DFT-r2SCAN gives Ca8PtN4 (F-43m) a vibrational contribution to the entropy at 50 K of 39 J/(mol K), a vibrational contribution to the entropy at 100 K of 110 J/(mol K), a vibrational contribution to the entropy at 200 K of 254 J/(mol K), a vibrational contribution to the entropy at 298 K of 361 J/(mol K), a vibrational contribution to the entropy at 600 K of 573 J/(mol K) and a vibrational contribution to the entropy at 1000 K of 736 J/(mol K).